DFT results

At the r2SCAN level, MoCrCo2 (space group P4/mmm) shows a quadrupole coupling size (Cr) of 3.43 MHz, a highest NQR line (Cr) of 1.71 MHz, a field gradient Vzz (Co) of 1.80 ×10²¹ V/m², a field gradient's asymmetry (Co) of 0.48, a quadrupole coupling size (Co) of 18.2 MHz and a highest NQR line (Co) of 3.82 MHz.
According to r2SCAN+U, tetragonal K₂NaVOF₅ (space group I4mm) has an other spins edge below the valence band top of 2.41 eV and an other spins edge above the conduction band bottom of 0.78 eV.
According to r2SCAN with HSE06 band edges, a Mg dopant on a Ga site in orthorhombic ordered Ba₀.₅Ca₀.₅Ga₂O₄ (space group Imm2) has a transition level above valence band (0/-1) of 1.68 eV and a transition level below conduction band (0/-1) of 3.25 eV.
According to r2SCAN+rVV10, monoclinic PtGe₂Te₂S₂ (space group C2/m) has a hole density of states mass of 1.1 m_e, an effective density of valence states at 300 K of 3.1e+19 per cm³ and a distance to the next valence band of 0.29 eV.